Computed values

SevenNet-l3i5+D3(BJ) (machine-learned potential) run on CdHgZn2Te4 (Pm) finished: unit cell volume = 251.3 Å³, number of atoms in the cell = 8
PBEsol run on TaPt₂S₄Te₂ (No. 12) finished: unit cell volume (Z = 2) = 397.0 Å³, volume per atom = 22.06 Å³
r2SCAN run on Hf₃ScTi₄P₄ (No. 107) finished: unit cell volume (24 atoms) = 386.3 Å³
PET-MAD-S 1.6 (machine-learned potential) run on La3PtCu (C2/m) finished: unit cell volume (20 atoms) = 569.2 Å³, volume per atom = 28.46 Å³
r2SCANh run on W₈Sb₁₆O₄₇Se (No. 1) finished: unit cell volume (72 atoms) = 1053 Å³
r2SCAN+rVV10 run on Pb₂HgO₂Cl₂ (No. 12) finished: unit cell volume = 301.0 Å³, number of atoms in the cell = 14
r2SCAN run on Sc₄GePTe₂ (No. 10) finished: unit cell volume = 181.0 Å³, number of atoms in the cell = 8
PET-OMat-S (machine-learned potential) run on FePbTeO6 (P-31m) finished: unit cell volume = 289.8 Å³, number of formula units Z = 2
r2SCAN run on BiVO₃ (No. 161) finished: unit cell volume (hexagonal axes, Z = 6) = 369.6 Å³
PBE run on Cd₂PCl (No. 166) finished: unit cell volume (hexagonal axes, Z = 3) = 277.6 Å³
r2SCAN run on BaSrSc₂Se₆ (No. 8) finished: unit cell volume = 594.0 Å³, number of formula units Z = 2
r2SCAN+rVV10 run on SrCaTeSe (No. 186) finished: unit cell volume = 250.3 Å³, number of atoms in the cell = 8